First-principles data

Formula	Symmetry	Case	Theory	Remark	Result	expt.
rhombohedral ZnHfO₃	R3̄c	-	PBE0	-	calculated band gap 5.94 eV	-
cobalt disilicide (110)/1L-antimonene contact	-	-	r2SCAN+rVV10	the sheet didn't stay whole	unrelaxed work of separation 1.414 J/m²; spacing 2.373 Å; work function of the contact 5.006 eV; change of vacuum level on adding the sheet -0.557 eV	-
monoclinic AgMg₂InSe₄	Cm	In-on-Mg antisite defect, site 2a at 0.23 0 0.58	r2SCAN+rVV10 with HSE06 band edges	-	transition level above valence band (+1/0) 1.13 eV; transition level below conduction band (+1/0) 0.03 eV	-
Ta2TiNb12	I4/m	-2.25% uniaxial strain along [001]	HSEsol	-	calculated band gap 0.00 eV	-
anatase titanium dioxide	I4₁/amd	interstitial Pt atom	HSE	-	transition level above valence band (+5/+4) 0.24 eV; transition level below conduction band (+5/+4) 3.42 eV; transition level above valence band (+4/+2) 1.93 eV; transition level below conduction band (+4/+2) 1.74 eV	-
chalcopyrite BeGeAs₂	-	Ge-on-As antisite defect	r2SCAN with HSE06 band edges	-	zero phonon line (electron capture at charge 0) 1.06 eV; relaxation energy (electron capture at charge 0) 0.16 eV; mean phonon energy (electron capture at charge 0) 51 meV; lower bound on the Huang Rhys factor (electron capture at charge 0) 3.2; classical barrier to nonradiative capture (electron capture at charge 0) 1.26 eV; emission peak if radiative (electron capture at charge 0) 0.90 eV	-
hexagonal Ba₃YPd₂O₉	P6₃/mmc	-	r²SCAN	-	states at the Fermi level 0.47 per eV per atom	-
rhombohedral Ba₂CuAu	R3m	-	r2SCAN+rVV10	-	calculated band gap with spin-orbit coupling 0.00 eV	-
rhombohedral MgIn₂O₄ (magnesium indium oxide)	R3m	-	a photodiode's simulation (drift-diffusion, with HSE06's gap and AMSET on r2SCAN's bands)	-	photodiode bandwidth 16.53 GHz; bandwidth-efficiency product 16.53 GHz; saturation current density 1453.7 A/cm²; quantum efficiency at 266 nm 100 %	-
La₀.₂₉Hf₀.₂₆Al₀.₂₄Zr₀.₂₁O₁.₅₈N₀.₁ glass	-	-	r2SCAN+rVV10	a learned potential made the glass; this method failed its lab check; its conductivities tend to be low	Allen-Feldman thermal conductivity (600 K) 0.924 W/(m K)	-
monoclinic ZrO2	P21/c	F on O's site next to Hf on Zr's site	r²SCAN	-	binding energy (positive if they attract) (F_O(+1) + Hf_Zr(0) → F_O–Hf_Zr(+1)) 0.00 eV	-
Fd-3m Ge(100) on P4mm BaTiO3(100)	-	-	r2SCAN+rVV10 with HSE06 band edges	-	valence offset (film less substrate) 3.16 eV; conduction offset (film less substrate) 0.544 eV	the interface of Ge with BaTiO3: conduction band offset = 0.1 eV (in size, approximate; epitaxial a-axis film on Ge with half-monolayer Sr template)
cubic yttrium oxide	-	Y vacancy defect adjacent to a Ca-on-Y substitution	HSE	the host may rearrange around Ca_Y–v_Y(-1)	binding energy (positive if they attract) (Ca_Y(-1) + v_Y(0) → Ca_Y–v_Y(-1)) 0.35 eV	-
monoclinic Na₃Pu₂SbSe₆	C2/m	-	r2SCAN+rVV10	-	site moments (Pu) 4.82 μB	-
V5B2As	I4/mcm	-	r²SCAN	-	mean interband ε2 from 800 to 2500 nm 45	-
monoclinic TcPd₆Au	C2/m	-	GGA-PBEsol	-	shear modulus 77 GPa; Young's modulus 206 GPa	-
orthorhombic SrNi₂B₂	Cmcm	-	r²SCAN	-	bulk modulus 96 GPa	-
rhombohedral Rb₂LaAtO₆	R3̄m	-	r²SCAN	-	energy of formation -1.63 eV/atom	-
hexagonal CoNi₅	P6̄m2	-	r²SCAN	-	net moment 0.92 μB/atom	-
Rb8As2Se	Immm	-	r2SCAN+rVV10	-	energy of formation -0.64 eV/atom	-
YFe2P2	I4/mmm	-	GGA-PBEsol	-	volume 13.4 Å³/atom	-
La4In2O	I4/mmm	(100) surface, 4.9 Å film	GGA-PBEsol	-	surface energy 0.85 J/m2	-
orthorhombic Mn₃Co₅	Cmmm	-	r²SCAN	-	elastic constant (C44) 84.6 GPa; elastic constant (C55) 145 GPa; elastic constant (C66) 142 GPa	-
trigonal Ge₃SeTe₂	P3̄m1	-	evGW0@PBEsol	-	calculated band gap 0.29 eV	-
melilite-type Sr₂CoGe₂O₇	-	(100) slab, terminated by O over Sr	r2SCAN+U	-	moment within spheres of topmost atoms (Co) 2.41 μB	-
monoclinic MgSiAsP	Cc	O-on-P substitution	r2SCAN with HSE06 band edges	-	zero phonon line (hole capture at charge 0) 1.04 eV; relaxation energy (hole capture at charge 0) 0.43 eV; mean phonon energy (hole capture at charge 0) 29 meV; lower bound on the Huang Rhys factor (hole capture at charge 0) 15.0; classical barrier to nonradiative capture (hole capture at charge 0) 0.22 eV; emission peak if radiative (hole capture at charge 0) 0.62 eV	-
trigonal TiTeS	P3m1	-	r2SCAN+D4	-	depth of a free layer's highest filled level below the vacuum's 4.92 eV; step in the vacuum level across a free layer 0.33 eV; calculated excess of a free layer's band gap over the crystal's 0.00 eV; net moment of a free layer 0 μB per nm²; exfoliation energy 16.8 meV/Å²	-
Tl2BiSbS4	Imma	-	r2SCAN+rVV10	-	absorption of a small sphere in water (400 to 700 nm) 5.9 μm²/μm³; absorption of a small sphere in water (700 to 1350 nm) 1.6 μm²/μm³	-
orthorhombic La₂SnS₅	Pbam	-	r²SCAN	-	energy of formation -1.78 eV/atom	-
Al2NP	Cm	-	PET-OMat-S (machine-learned potential)	-	elastic Debye temperature 659.8 K	-
trigonal Lu₃YO₆	P3m1	-	r²SCAN	-	lowest optical phonon at the zone centre (negative if imaginary) 62.52 cm⁻¹	-
HfVSe2Te2	P3m1	at 1.5 GPa	DFT-LDA	-	density of states within about 0.2 eV of the Fermi level 0.540 states/eV per atom; spin polarisation near the Fermi level 61.99 %; largest spin moment on one atom 1.428 μB	-